DFT results

Within r2SCAN+rVV10, the Fm-3m Rh2P(100)/I4/mmm VNi3(001) interface is found to have a work per unit area to separate the interface into two free surfaces of 5.72 J m-2, a shortest interatomic distance across the interface of 2.40 Å and a Φ(Rh2P) − Φ(VNi3) of -0.10 eV.
the Pbca ZnAs(010)/P42/mnm MgF2(100) interface was studied in r2SCAN+rVV10, where its work per unit area to separate the interface into two free surfaces equals 0.58 J m-2, its shortest interatomic distance across the interface equals 2.08 Å and its interface dipole potential equals -0.32 eV.
the Fm-3m Au(111)/P-3m1 MgI2(0001) interface, lattice match 2 was studied in r2SCAN+rVV10 (remark: this method failed a lab check: work of separation), where its work per unit area to separate the interface into two free surfaces equals 0.381 J m-2.
Within r2SCAN+rVV10, Cmcm VB(001) on P42/nmc ZrO2(100), fit 2 (remark: this method failed a lab check: work of separation) is found to have a work per unit area to separate the interface into two free surfaces of 1.99 J m-2.
Within r2SCAN+rVV10, the I4/mmm Ba2PbO4(110)/F-43m CdTe(110) interface is found to have a work per unit area to separate the interface into two free surfaces of 0.59 J m-2, a shortest interatomic distance across the interface of 2.19 Å and an interface dipole potential of -0.67 eV.
the R-3m Bi2Te2Se(0001)/R-3m MgAl2Se4(0001) interface was studied in r2SCAN+rVV10, where its work per unit area to separate the interface into two free surfaces equals 0.19 J m-2, its shortest interatomic distance across the interface equals 3.79 Å and its interface dipole potential equals 0.07 eV.
Within r2SCAN+rVV10, the I4/mcm Zr2Ni(101)/P-6m2 MoP(10-11) interface is found to have a work per unit area to separate the interface into two free surfaces of 4.14 J m-2, a shortest interatomic distance across the interface of 2.52 Å and a Φ(Zr2Ni) − Φ(MoP) of -0.836 eV.
P-62m Pd2Si(10-10) on C2/c LuNbO4(110) was studied in r2SCAN+rVV10 (remark: this method failed a lab check: work of separation), where its work per unit area to separate the interface into two free surfaces equals 1.04 J m-2.
Within r2SCAN+rVV10, the Fm-3m Al(110)/Pnma GdScO3(001) interface (remark: this method failed a lab check: work of separation) is found to have a work per unit area to separate the interface into two free surfaces of 1.86 J m-2.
Within r2SCAN+rVV10, R-3m Ge4As2Te7(0001) on F-43m GaAs(110), fit 3 is found to have a work per unit area to separate the interface into two free surfaces of 0.235 J m-2 and a shortest interatomic distance across the interface of 3.56 Å.
F-43m AlP(111)B on Pmn21 Ag3PSe4(010), fit 2 was studied in r2SCAN+rVV10, where its work per unit area to separate the interface into two free surfaces equals 1.39 J m-2, its shortest interatomic distance across the interface equals 2.29 Å and its interface dipole potential equals 0.885 eV.
Within r2SCAN+rVV10, the Pm-3m FeNi3(110)/P21/m TaSe3(001) interface is found to have a work per unit area to separate the interface into two free surfaces of 2.25 J m-2, a shortest interatomic distance across the interface of 2.30 Å and a Φ(FeNi3) − Φ(TaSe3) of -1.16 eV.
Within r2SCAN+rVV10, Fd-3m Si(100) on Cmc21 Sr2Nb2O7(010) is found to have a work per unit area to separate the interface into two free surfaces of 1.25 J m-2 and a shortest interatomic distance across the interface of 1.67 Å.
the R-3m NaInSe2(10-14)/F-43m ZnSe(110) interface was studied in r2SCAN+rVV10, where its work per unit area to separate the interface into two free surfaces equals 0.48 J m-2, its shortest interatomic distance across the interface equals 2.57 Å and its interface dipole potential equals -1.06 eV.
the Im-3m Nb(110)/P63/mmc PtSn(10-10) interface was studied in r2SCAN+rVV10, where its work per unit area to separate the interface into two free surfaces equals 2.86 J m-2, its shortest interatomic distance across the interface equals 2.74 Å and its Φ(Nb) − Φ(PtSn) equals 0.144 eV.
Within r2SCAN+rVV10, F-43m BN(110) on Fm-3m ZrO2(110) is found to have a work per unit area to separate the interface into two free surfaces of 2.42 J m-2, a shortest interatomic distance across the interface of 1.53 Å and an interface dipole potential of 2.78 eV.
the Fm-3m ThGe(100)/Fm-3m Cu(111) interface was studied in r2SCAN+rVV10, where its work per unit area to separate the interface into two free surfaces equals 2.47 J m-2, its shortest interatomic distance across the interface equals 2.46 Å and its Φ(ThGe) − Φ(Cu) equals -1.10 eV.
the Fm-3m NaH(100)/P63/mmc InSe(0001) interface was studied in r2SCAN+rVV10, where its work per unit area to separate the interface into two free surfaces equals 0.220 J m-2, its shortest interatomic distance across the interface equals 3.11 Å and its interface dipole potential equals -0.194 eV.
P-4m2 AlInP2(100) [zincblende (110)] on I-42d CuInSe2(110) was studied in r2SCAN+rVV10, where its reversible work per unit area to separate the interface into two free surfaces equals 1.61 J m-2, its shortest interatomic distance across the interface equals 2.24 Å and its interface dipole energy equals 0.07 eV.
the Pnma BaCO3(001)/Cmcm BaZnOS(010) interface was studied in r2SCAN+rVV10, where its work per unit area to separate the interface into two free surfaces equals 0.28 J m-2, its shortest interatomic distance across the interface equals 3.21 Å and its interface dipole potential equals -0.12 eV.
the Pnma SnSe(100)/P42/mnm SnO2(101) interface, lattice match 3 was studied in r2SCAN+rVV10, where its work per unit area to separate the interface into two free surfaces equals 0.923 J m-2, its shortest interatomic distance across the interface equals 2.15 Å and its interface dipole potential equals -1.35 eV.
Within r2SCAN+rVV10, the interface between K(110) and B-terminated ZrB2(0001) is found to have a reversible work per unit area to separate the interface into two free surfaces of 1.94 J m-2, a W_adh (upper limit 2 × metal surface energy) of 0.26 J m-2, an equilibrium contact angle of 0 degrees and a vertical distance across the interface of 2.39 Å.
Within r2SCAN+rVV10, the Fm-3m Pt(100)/P-3m1 CaI2(0001) interface, lattice match 2 (remark: this method failed a lab check: work of separation) is found to have a work per unit area to separate the interface into two free surfaces of 0.621 J m-2.
Within r2SCAN+rVV10, R32 Ni3S2(01-12) on Pm-3m CsCl(110) (remark: this method failed a lab check: work of separation) is found to have a work per unit area to separate the interface into two free surfaces of 0.710 J m-2.
Within r2SCAN+rVV10, the P6/mmm NbAu2(11-20)/I-42m Ag2ZnSnS4(001) interface (remark: this method failed a lab check: work of separation) is found to have a work per unit area to separate the interface into two free surfaces of 1.62 J m-2.
Within r2SCAN+rVV10, the Cmc21 Zn2PN3(100)/R3m InGaZnO4(11-20) interface is found to have a work per unit area to separate the interface into two free surfaces of 1.16 J m-2, a shortest interatomic distance across the interface of 2.01 Å and an interface dipole potential of -0.169 eV.
the interface between Ir(111) and IrO2(110) was studied in r2SCAN+rVV10, where its reversible work per unit area to separate the interface into two free surfaces equals 2.38 J m-2, its W_adh (upper limit 2 × metal surface energy) equals 2.38 J m-2, its equilibrium contact angle equals 101 degrees and its vertical distance across the interface equals 1.78 Å.
Within r2SCAN+rVV10, the interface between Ni(111) and BaO-terminated BaZrO3(001) (remark: this method failed a lab check: a work of adhesion's change between two substrates) is found to have a reversible work per unit area to separate the interface into two free surfaces of 1.04 J m-2, a W_adh (upper limit 2 × metal surface energy) of 1.04 J m-2 and an equilibrium contact angle of 125 degrees.
the R-3m CuRhO2(10-14)/P-3m1 TiS2(0001) interface was studied in r2SCAN+rVV10, where its work per unit area to separate the interface into two free surfaces equals 0.40 J m-2, its shortest interatomic distance across the interface equals 2.23 Å and its interface dipole potential equals -0.20 eV.
Within r2SCAN+rVV10, the I4/mmm Sr3Ti2O7(001)/Pnma BaCl2(001) interface is found to have a work per unit area to separate the interface into two free surfaces of 0.629 J m-2, a shortest interatomic distance across the interface of 2.64 Å and an interface dipole potential of -0.764 eV.
Im-3m Na(100) on Pnma TiB(101), fit 3 was studied in r2SCAN+rVV10, where its work per unit area to separate the interface into two free surfaces equals 1.21 J m-2, its shortest interatomic distance across the interface equals 2.54 Å and its Φ(Na) − Φ(TiB) equals -1.31 eV.
Within r2SCAN+rVV10, the P-3m1 SrZn2P2(0001)/P63mc CdS(10-10) interface is found to have a work per unit area to separate the interface into two free surfaces of 0.959 J m-2, a shortest interatomic distance across the interface of 2.34 Å and an interface dipole potential of -0.820 eV.